Within r2SCAN+rVV10, melt-quenched amorphous Ti-La-Al-O (cation ratio Ti:La:Al = 57:31:12) (remark: a learned potential made the glass) is found to have a lattice vibrational entropy at 300 K of 2.32 k_B per atom and a zero point energy EZP of 70.0 meV atom⁻¹.